Calculated properties

formula  symmetry  system  functional  calculated band gap in LDA [eV]
Ni3In2Se2  R-3m  compare: mixture  LDA  0.00